Calculated properties

[r2SCAN+rVV10] Ba2S5W in I4mm, tetragonal: electron mass m* in the basal (ab) plane = 0.65 m_e, effective electron mass in the c direction = 2.9 m_e